Task: estimate the r2SCAN with HSE06 band edges result for a native Zn interstitial (Znᵢ) in Cs₃ZnH₅ (I4/mcm) (remark: further charges may be stable).
Answer: number of unpaired spins in charge state +2 0.00, number of unpaired spins in charge state 0 0.00 and number of unpaired spins in charge state -1 1

Task: estimate the r2SCAN with HSE06 band edges result for O-site F (FO) in barium dititanate (Pnma) (4c position, (x, y, z) = (0.1, 0.25, 0.92)) (remark: further charges may be stable).
Answer: number of unpaired spins in charge state +1 0.00 and number of unpaired spins in charge state 0 1

Task: estimate the r2SCAN with HSE06 band edges result for O-site Cl (ClO) in post-aragonite barium carbonate (Wyckoff 4e, x = 0.25, y = 0.55, z = 0.63) (remark: further charges may be stable).
Answer: number of unpaired spins in charge state +1 0.00, number of unpaired spins in charge state 0 1 and number of unpaired spins in charge state -1 0.00

Task: estimate the r2SCAN with HSE06 band edges result for the As vacancy (VAs) in GaAl₂As₃ (Cc) (4a (0.37, 0.42, 0.12)) (remark: further charges may be stable).
Answer: number of unpaired spins in charge state +3 0.00, number of unpaired spins in charge state +1 0.00, number of unpaired spins in charge state 0 1, number of unpaired spins in charge state -1 0.00, number of unpaired spins in charge state -2 1 and number of unpaired spins in charge state -3 0.00

Q: What does r2SCAN+rVV10 with HSE06 band edges give for C on P's site in fibrous red P (P-1) (site 2i at 0.04 0.1 0.35)?
A: The number of unpaired spins in charge state 0 is 1 and the number of unpaired spins in charge state -1 is 0.00.

Task: estimate the r2SCAN with HSE06 band edges result for Zn-site Ni (NiZn) in AgZn₂GaO₄ (I4̄2m) (remark: further charges may be stable).
Answer: number of unpaired spins in charge state +1 3 and number of unpaired spins in charge state 0 2

Task: estimate the r2SCAN with HSE06 band edges result for Si on B's site in RbNa2BO3 (Pmmn).
Answer: number of unpaired spins in charge state +1 0.00, number of unpaired spins in charge state 0 1 and number of unpaired spins in charge state -1 0.00

Task: estimate the r2SCAN with HSE06 band edges result for interstitial H in Mg2HgZnS4 (I-42m).
Answer: number of unpaired spins in charge state +1 0.00, number of unpaired spins in charge state 0 1 and number of unpaired spins in charge state -1 0.00

Task: estimate the r2SCAN with HSE06 band edges result for Sr-site La (LaSr) in Ba₂SrWO₆ (C2/m) (remark: further charges may be stable).
Answer: number of unpaired spins in charge state +1 0.00 and number of unpaired spins in charge state 0 1

Q: What does r2SCAN with HSE06 band edges give for O-site C (CO) in BaAgP₃O₉ (P2₁2₁2₁) (4a (0.08, 0.4, 0.77)) (remark: further charges may be stable)?
A: The number of unpaired spins in charge state -1 is 1 and the number of unpaired spins in charge state -2 is 0.00.

Task: estimate the r2SCAN with HSE06 band edges result for the F vacancy (VF) in YInF₆ (Fm3̄m).
Answer: number of unpaired spins in charge state +1 0.00, number of unpaired spins in charge state 0 1 and number of unpaired spins in charge state -1 0.00

Q: What does r2SCAN with HSE06 band edges give for the O vacancy (VO) in Sr₃MgPtO₆ (R3̄c) (remark: further charges may be stable)?
A: The number of unpaired spins in charge state +2 is 0.00, the number of unpaired spins in charge state +1 is 1 and the number of unpaired spins in charge state 0 is 0.00.